{"formula": "Sr₂ZnGe₂O₇ melilite", "xc": "DFT (r2SCAN)", "shear elastic modulus [GPa]": 38.4, "Young's modulus [GPa]": 100, "Poisson's ratio σ": 0.31, "mass density [g cm⁻³]": 4.67, "hydrostatic bulk modulus [GPa]": 86.5, "AU": 0.16}
{"formula": "CdFePa2O8", "sg": "I-4", "xc": "DFT (r2SCAN)", "zz component of the Cd electric-field-gradient tensor in its principal axis system [×10²¹ V/m²]": 9.75, "EFG asymmetry parameter η at the Cd site": 0.00, "zz component of the Fe electric-field-gradient tensor in its principal axis system [×10²¹ V/m²]": 1.03, "EFG asymmetry parameter η at the Fe site": 0.01}